Calculated properties

YBr2Cl (space group C2/m) / r2SCAN+rVV10 / calculated Eg 4.23 eV
Ru2NiCu (space group R-3m) / PET-OMat-S (machine-learned potential) / lowest q = 0 optical phonon frequency ν_opt (minus sign if imaginary) 84.74 1/cm
cubic BAs (space group F-43m), Si on As's site next to a vacancy of B / HSE06 / binding energy Eb for (Si_As-V_B)[0] from Si_As[−1] + V_B[0] + h⁺ (energy cost of separating the pair) 1.05 eV / binding energy Eb for (Si_As-V_B)[−1] from Si_As[−1] + V_B[0] (energy cost of separating the pair) 0.39 eV / binding energy Eb for (Si_As-V_B)[−2] from Si_As[−1] + V_B[−1] (energy cost of separating the pair) 0.13 eV
K₄Ac₃PuO₈ (space group R-3m) / r2SCAN+U / E_hull 15 meV/atom / volumetric mass density 6.44 g/cm³
PtN₂ (space group Pa-3) / HSE06 / magnetization M 0.00 μB per atom
Sr₃BiN(110)/MgIn₂S₄(100) stack / r2SCAN+rVV10 with HSE06 band edges / valence band offset (Sr₃BiN relative to MgIn₂S₄) 2.03 eV / conduction band offset (Sr₃BiN relative to MgIn₂S₄) 0.03 eV
CaAu₂F₁₂ (space group P-4m2), hole transport / HSE06+SOC (remark: The holes are so heavy that they may hop rather than move in bands, which the calculation assumes) / Seebeck coefficient (1e+18 cm⁻³ doping, 900 K) 813 μV/K / Seebeck coefficient (1e+19 cm⁻³ doping, 900 K) 614 μV/K / Seebeck coefficient (1e+20 cm⁻³ doping, 900 K) 416 μV/K / Seebeck coefficient (1e+21 cm⁻³ doping, 900 K) 217 μV/K
(O₂)Bi₂F₆ (space group Cmce) / HSE06 / largest magnitude of the magnetisation integrated over one O-centred atomic sphere 0.55 μB